Within DFT-r2SCAN, monoclinic Ti₆Nb₂V (C2/m) is found to have a states at the Fermi level of 1.20 per eV per atom.